r²SCAN gives Ca3H2I4 in I4/mmm a unit cell volume (Z = 2) of 704.1 Å³.

RPBE gives Y2O2Te in I4/mmm a volume of the conventional unit cell of 199.5 Å³ and a number of formula units Z of 2.